trigonal Ag3Pt2Sc4 (P-3m1, No. 164) by r2SCAN -> N(EF) including spin-orbit coupling 0.60 per eV per atom
tetragonal AlPd2Zr3 (P4/mmm, No. 123) by PET-MAD-S 1.6 (machine-learned potential) (remark: doubtful: it relaxed to a cell whose proportions differ from the given one's by over 8%) -> E_f -0.6 eV/atom
Rb3Sr2UO6 (C2/m), at 300 K by r²SCAN+U -> a-axis lattice thermal conductivity of a single 100 nm grain 2.6 W/(m K), b-axis lattice thermal conductivity of a single 100 nm grain 2.4 W/(m K), intragranular κ_lat along the c axis (grain size 100 nm) 1.9 W/(m K)
triclinic C20H17ClN2O4 (P1, No. 1) by r²SCAN+rVV10 -> occupation n_2p per N atom 3.3, nitrogen 2p band centre (filled states only, valence band top at zero) -6.06 eV, occupation n_3p per Cl atom 1.4, chlorine 3p band centre (filled states only, valence band top at zero) -7.61 eV